First-principles data

## Na5LiAs in P4/nmm
PBE results
unit cell volume (Z = 2): 427.3 Å³

## Sr2ZrNbO6 in P4/mmm
PET-MAD-S 1.6 (machine-learned potential) results
unit cell volume: 137.2 Å³
number of formula units Z: 1

## Pd2Al in P6_3/mmc
PBEsol results
conventional cell volume (6 atoms): 85.76 Å³
volume per atom: 14.29 Å³

## Sr2TiSnO6 in Fm-3m
MACE-MPA-0 (machine-learned potential) results
volume of the conventional unit cell: 519.9 Å³
number of atoms in the cell: 40
volume per atom: 13.00 Å³

## LN-type ZnSnO3
rigid-ion Morse (force field) results
unit cell volume (hexagonal axes): 330.8 Å³
number of atoms in the cell: 30

## Sc2Cu2C in R-3m
PET-OMat-S (machine-learned potential) results
cell volume (hexagonal axes): 234.1 Å³
number of formula units Z: 3

## Au8CuSn2 in C2/m
r2SCAN results
cell volume V (22 atoms): 412.3 Å³

## GeSiTe3 in C2/m
r²SCAN+rVV10 results
conventional cell volume (Z = 4): 628.6 Å³

## fluorite-type SiO2
PBE results
volume of the conventional unit cell (Z = 4): 97.01 Å³

## BaRuGa3 in I4mm
PBEsol results
conventional cell volume (Z = 2): 222.1 Å³

## LaTaO4 in P2/c
SevenNet-0+D3(BJ) (machine-learned potential) results
volume of the unit cell: 165.7 Å³
number of atoms in the cell: 12
volume per atom: 13.81 Å³

## perovskite RbMnF3 in Pm-3m
BLYP results
volume of the unit cell: 81.75 Å³
number of atoms in the cell: 5

## VPd3Au2 in Cmmm
SevenNet-l3i5 (machine-learned potential) results
remark: not the ground state
unit cell volume: 192.6 Å³
number of atoms in the cell: 12

## Ca2AuAl7 in P-4m2
r2SCAN results
volume of the conventional unit cell (Z = 1): 205.0 Å³

## CdZn3Te4 in P-43m
r2SCAN results
volume of the unit cell: 241.2 Å³
number of formula units Z: 1

## ZrS2 in P2_1/m
r2SCAN results
unit cell volume: 123.2 Å³
number of atoms in the cell: 6

## Pt2Se3Te in P3m1
BEEF-vdW results
volume of the conventional unit cell: 141.9 Å³
number of formula units Z: 1
volume per atom: 23.65 Å³

## BaPdO3 in C2/m
PBEsol results
cell volume V: 292.4 Å³
number of atoms in the cell: 20

## GdB6 in Pm-3m
BLYP results
unit cell volume: 71.05 Å³
number of atoms in the cell: 7
volume per atom: 10.15 Å³

## OsHBr2Cl4 in C2/m
r²SCAN+D3(BJ) results
unit-cell volume (16 atoms): 393.6 Å³
volume per atom: 24.60 Å³

## Mn3NiN in I4/mcm
r2SCAN results
conventional cell volume: 233.6 Å³
number of formula units Z: 4

## TaHfSe4 in P2/m
LDA results
conventional cell volume (Z = 1): 130.4 Å³
volume per atom: 21.73 Å³

## KCa4Y3ZrSb3Se4Cl in P4/nmm
LDA results
cell volume: 872.1 Å³
number of atoms in the cell: 34

## In4SSeTe4 in Pm
BEEF-vdW results
unit cell volume (10 atoms): 324.2 Å³
volume per atom: 32.42 Å³